DFT results

DFT-r2SCAN run on Zn3(HPO4)(SeO3)2·H2O [P-1], (011) surface, ending in ZnHSe over O finished: surface energy = 0.4 J m⁻²
DFT-r2SCAN run on Cr8O21(012) surface [No. 1] finished: surface energy = 0.2 J m⁻²
BLYP run on CaIrO3 [Cmcm], (110) surface, 9.0 Å film (remark: doubtful: it includes the strain energy of another functional's geometry) finished: surface energy = 1.4 J m⁻²
DFT-HSE06 run on Cu2PtRh(11-20) surface [No. 160], slab thickness = 4.0 Å (remark: doubtful: it includes the strain energy of another functional's geometry) finished: surface energy = 1.9 J m⁻²
SevenNet-0 (machine-learned potential) run on AlNi5(001) surface [No. 59], slab thickness = 9.9 Å finished: surface energy = 2.1 J m⁻²
DFT-r2SCAN run on BiMoNb5Sb(121) surface [No. 25] finished: surface energy = 2.0 J m⁻²
DFT-r2SCAN run on Au7Cu5(30-1) surface [No. 12] finished: surface energy = 1.1 J m⁻²
r2SCAN+rVV10 run on Cs2Hg2I4Br2·H2O(10-2) surface [No. 7] finished: surface energy = 0.2 J m⁻²
SevenNet-0 (machine-learned potential) run on Zn5CuHf6(001) surface [No. 71], slab thickness = 20.7 Å finished: surface energy = 1.6 J m⁻²
DFT-r2SCAN run on SrRhP [P213], (201) surface finished: surface energy = 1.1 J m⁻²
r2SCAN+rVV10 run on Bi3Sn10In3(10-12) surface [No. 189] (remark: perhaps lowered by a distortion) finished: surface energy = 0.4 J m⁻²
PET-OMAD-S (machine-learned potential) run on CsCl-type TlLa(110) surface [No. 221], slab thickness = 5.5 Å finished: surface energy = 0.6 J m⁻²